Calculated properties

DFT (r2SCAN) gives NbRu7 intermetallic in No. 225 a volume of the conventional unit cell (32 atoms) of 449.9 Å³.

SG4 predicts that CaAgTe2 (calcium silver telluride) in No. 123 has a volume of the conventional unit cell of 109.8 Å³ and a number of formula units Z of 1.

DFT (r2SCAN) predicts that Nb12CrGa5C6 (niobium chromium gallium carbide) in No. 189 has a volume of the conventional unit cell of 349.0 Å³, a number of formula units Z of 1 and a volume per atom of 14.54 Å³.

DFT (PBEsol) predicts that MnIr2Ga intermetallic in No. 225 has a volume of the conventional unit cell of 216.9 Å³, a number of atoms in the cell of 16 and a volume per atom of 13.56 Å³.

hybrid DFT (HSE06) predicts that Y2CuAgSe4 (yttrium copper silver selenide) in No. 6 has a volume of the conventional unit cell of 199.1 Å³ and a number of formula units Z of 1.

B3LYP gives cubic perovskite cesium tin chloride a volume of the conventional unit cell of 184.8 Å³ and a number of formula units Z of 1.

r²SCAN+U gives Fe3Al2Si3O12 in No. 230 a volume of the conventional unit cell of 1536 Å³ and a number of atoms in the cell of 160.

OFR2 gives Sc2HfLi intermetallic in No. 123 a volume of the conventional unit cell (4 atoms) of 90.17 Å³.

PET-OMat-S (machine-learned potential) predicts that La2PdNiSb2 (lanthanum palladium nickel antimonide) in No. 187 has a volume of the conventional unit cell (Z = 1) of 148.7 Å³ and a volume per atom of 24.79 Å³.

r²SCAN+D4 predicts that Sc6NbTe7Br7 in No. 5 has a volume of the conventional unit cell (Z = 4) of 2640 Å³.

DFT (PBEsol) predicts that La3Y2Ta2O12 (lanthanum yttrium tantalum oxide) in No. 8 has a volume of the conventional unit cell (38 atoms) of 546.6 Å³.

DFT (r2SCAN) predicts that TiNiAs (titanium nickel arsenide) in No. 62 has a volume of the conventional unit cell of 163.3 Å³ and a number of atoms in the cell of 12.

SevenNet-0 (machine-learned potential) predicts that LiBiZr2O6 (lithium bismuth zirconium oxide) in No. 146 has a volume of the conventional unit cell (hexagonal axes) of 409.7 Å³ and a number of formula units Z of 3.

DFT (r2SCAN) gives SrIn4 intermetallic in No. 12 a volume of the conventional unit cell of 649.8 Å³ and a number of formula units Z of 4.

r²SCAN+rVV10 gives CaHgCl4 (calcium mercury chloride) in No. 14 a volume of the conventional unit cell of 321.8 Å³ and a number of formula units Z of 2.

r²SCAN+rVV10 predicts that As2OS2 in No. 1 has a volume of the conventional unit cell of 205.9 Å³ and a number of formula units Z of 2.